DFT results

| Formula | Space group | Functional | Real part of the relative permittivity at 633 nm | Imaginary part of the dielectric constant at a wavelength of 633 nm |
|---|---|---|---|---|
| Rh3Ir2Pd | P4/mmm | r²SCAN | -34 | 34 |
| Ca2Cu3Si4Zn | #115 | r²SCAN | 2.4 | 13 |
| Rh5V | #65 | r²SCAN | -29 | 48 |
| AgAl2 | #59 | r²SCAN | -28 | 22 |
| Al3Pd12Zr | #123 | r²SCAN | 3.5 | 37 |
| C4Hf8N3 | #12 | r²SCAN | 0.10 | 15 |
| chromium germanium carbide (Cr2GeC) | #166 | r²SCAN | 1.4 | 26 |
| OSn2Zr6 | #128 | r²SCAN | -1.7 | 16 |